| Formula | Symmetry | Method | Average volume per atom [A^3/atom] |
|---|---|---|---|
| Ni4In6BiSb | Amm2 | PBEsol | 19 |